Simulation summary

Compound, Symmetry, Functional, Remark, Total magnetic moment per formula unit [μB]
1T-ZrTe₂, -, r²SCAN+D4, -, 0.00
rhombohedral Hf₃BeBN₂, No. 160, r2SCAN meta-GGA, -, 0.00
FePt3B4, Pm, GGA-PBEsol, another spin order may be lower, 0.72
monoclinic FeAsO4, P21/c, r²SCAN+U, -, 0.00
monoclinic Cr₂Cu₅Ga₃, No. 12, r2SCAN meta-GGA, -, 0.16
Ni8Zn, I4/mmm, r2SCAN meta-GGA, -, 4.71
monoclinic AgCrZrS₄, No. 3, r2SCAN meta-GGA, -, 0.00
CuMoO4, P21, r²SCAN+U, -, 0.00
monoclinic MnVSe₃, No. 11, HSE12s, -, 0.00
orthorhombic CoPt₃Ni₄, No. 44, HISS, another spin order may be lower, 6.58
γ′-Ni₃Al, No. 221, r2SCAN meta-GGA, -, 0.90
trigonal Bi₄As₂Se₃, No. 164, r²SCAN+rVV10, -, 0.00
monoclinic ZnFe₂(AsO₄)₂(OH)₂, No. 14, r²SCAN+U, -, 0.00
trigonal VHf₃S₄Te₄, No. 156, HSE06 hybrid DFT, another spin order may be lower, 1.72
SrWF5, C2/c, r²SCAN+U, -, 0.00
monoclinic Sr₈CrHf₇N₁₆, No. 12, r²SCANh, the magnetic order is undecided, 2.17
BiSbS3, R3m, r²SCAN+rVV10, -, 0.00
cubic Li₃Ni₄Al₉, No. 221, GGA-PBE, -, 0.00
tetragonal CuAl₄As₃Se₂, No. 119, r2SCAN meta-GGA, -, 0.00
orthorhombic SnBr₂, No. 62, r²SCAN+rVV10, -, 0.00
CuAl3O6, Cm, r²SCAN+U, -, 0.00
Ra8Y4CuMo3O24, I4/mmm, r²SCAN+U+rVV10, -, 0.00
FeScO3, R32, AM05, -, 0.00
orthorhombic YPtZn, No. 62, r2SCAN meta-GGA, -, 0.00
tetragonal MoSn₂O₆, No. 136, DFT-LDA, other calculations of this phase find no net moment, 1.28
tetragonal EuIr₂Si₂, No. 139, HSEsol, -, 7.02
orthorhombic Ba₂MnSe₄, No. 69, DFT-LDA, not the ground state, 0.00
monoclinic ZrU₃S₄Se₄, No. 6, HSE06 hybrid DFT, another spin order may be lower, 6.0
monoclinic CoFe₃O₆, No. 5, r²SCAN+U, -, 6.0
monoclinic Cu₃O₄, No. 12, r2SCAN meta-GGA, the magnetic order is undecided, 0.98
triclinic RhZn₃As₃, No. 1, r²SCAN+rVV10, -, 0.00
Fe4AlSi5, Pmma, r²SCAN+rVV10, -, 0.00